Within r²SCAN+rVV10 shifted to the HSE06 gap, Cl2HLi [Cm] is found to have a refractive index for 589 nm light polarised parallel to the b-axis of 1.56, a principal refractive index at 589 nm (axis close to the bc-plane normal) of 1.57 and a principal refractive index at 589 nm (axis inclined 4° to c) of 1.73.

Within r²SCAN with HSE06 band edges, an O-site vacancy (V_O) in Al3GaO6 [R-3] (Wyckoff site 18f, x = 0.0, y = 0.31, z = 0.13, optimal growth conditions for forming this defect) (remark: further charges may be stable) is found to have a formation energy (EF = Eg/2) of 2.98 eV.

NiPY [P63/mmc] was studied in r2SCAN, where its unscreened Drude ħω_p equals 3.68 eV, its minimum Drude plasma frequency over polarization directions equals 3.01 eV, its lowest plasmon excitation energy equals 17.35 eV, its plasmonic figure of merit −ε′/ε″ at 633 nm equals 0.10, its percentage of solar radiation absorbed by an opaque slab equals 54 % and its luminous transmittance of a 10 nm thick film equals 45 %.

Within r²SCAN+U, K3Cu2ZnF9 [C2] is found to have a 3p orbital population per K atom (occupied states) of 6.0, a normalized first moment of the occupied K 3p projected density of states about the VBM of -10.94 eV, a 3d orbital population per Cu atom (occupied states) of 9.1, a normalized first moment of the occupied Cu 3d projected density of states about the VBM of -3.07 eV, a 3d orbital population per Zn atom (occupied states) of 9.9 and a normalized first moment of the occupied Zn 3d projected density of states about the VBM of -3.59 eV.

Within r2SCAN, Al2Hf3Ti3 [Pmmm] is found to have a bulk resistivity times mean free path along the axis where the product is largest of 21.4 ×10⁻¹⁶ Ω m².

Within r2SCAN, BaGe2Mn2 [I4/mmm] is found to have a bulk modulus B of 57 GPa.

Within r2SCAN, Na5AgF6 [C2/m] is found to have a density of states effective mass for electrons of 0.61 m₀, a conduction band effective density of states Nc at 300 K of 1.2e+19 cm⁻³, an energy separation to the next conduction band of 4.55 eV, a hole effective mass of 19 m₀, a hole density-of-states effective mass of 24 m₀ and a VB effective density of states at 300 K of 2.9e+21 cm⁻³.

The Mössbauer signal from 119Sn nuclei in Ga3Mg3Sn [Cmmm] was studied in r2SCAN, where its isomeric shift of Sn referred to CaSnO3 or SnO2 equals 2.16 mm/s, its quadrupole splitting ΔEQ of Sn equals 0.55 mm/s, its Vzz(Sn) equals -6.63 ×10²¹ V/m² and its ηQ(Sn) equals 0.24.